Computed values

Hf4S7Te [R3m] by MACE-MPA-0 (machine-learned potential) → volume of the conventional unit cell (hexagonal axes, 36 atoms) 877.4 Å³